With DFT (r2SCAN), we obtain for Fe5Co2 (R-3m) a resistivity times mean free path along worst axis of 13.3 ×10⁻¹⁶ Ω m² and a spin polarisation of current of 79 %.
Calculations on CaCu (P21/m, #11) with DFT (r2SCAN) yield a resistivity times mean free path along worst axis of 26.7 ×10⁻¹⁶ Ω m².